zinc-blende ZnSe in F-43m, bands: hse06, direction: fastest, kelvin: 300, field: 100, length: 50, mass: 0.14, screening: 0.056 / ensemble Monte Carlo (on r²SCAN's valleys corrected by HSE06, with an input set by hand) (remark: with an input chosen by hand) / transient electron drift velocity averaged over the initial 50 nm at 100 kV/cm 2.96 10⁷ cm/s / Monte Carlo electron mobility along the field 660 cm² V⁻¹ s⁻¹